First-principles data

crystal	method	computed band gap of In0.125Ga0.875N [eV]	computed band gap of In0.25Al0.75N [eV]
InGaN (12.5% In)/InAlN (25% In) heterostructure (substrate: GaN(10−10))	HSE06 + SOC	2.77	3.60